Simulation summary

AM05 predicts that AlGa2N3 (P3m1, no. 156) has a unit-cell volume of 66.33 Å³ and a number of formula units Z of 1.
DFT-r2SCAN predicts that simple hexagonal Sn has a unit-cell volume of 27.50 Å³ and a number of atoms in the cell of 1.
GFN1-xTB (tight binding) predicts that Al4NP3 (Amm2) has a unit-cell volume (Z = 2) of 309.7 Å³ and a volume per atom of 19.35 Å³.
DFT-r2SCAN predicts that CS2Sc4 (R-3m, no. 166) has a unit-cell volume (hexagonal axes, Z = 3) of 368.6 Å³.
DFT-HSE06 predicts that MgO6Ta2 (P321, no. 150) has a unit-cell volume of 311.0 Å³ and a number of formula units Z of 3.
r2SCAN+D3(BJ)-ATM predicts that O3SiSr (Pna2_1, no. 33) has a unit-cell volume (Z = 4) of 339.0 Å³ and a volume per atom of 16.95 Å³.
DFT-r2SCAN predicts that BeGe20Si10N40 (Pm) has a unit-cell volume (Z = 1) of 814.4 Å³.
DFT-r2SCAN predicts that KYRuH6 (F-43m) has a unit-cell volume (Z = 4) of 386.7 Å³.
optPBE-vdW predicts that AgGa2Pt (Pmc2_1, no. 26) has a unit-cell volume of 141.2 Å³ and a number of atoms in the cell of 8.
PET-MAD-S 1.6 (machine-learned potential) gives PbSi5C4Ge2 (P3m1) a unit-cell volume of 177.4 Å³ and a number of atoms in the cell of 12.
PET-OMAD-S (machine-learned potential) gives Pt2Al3 (P-3m1) a unit-cell volume of 79.30 Å³ and a number of atoms in the cell of 5.
PBE+D3(BJ) gives fcc Cu a unit-cell volume (4 atoms) of 45.67 Å³.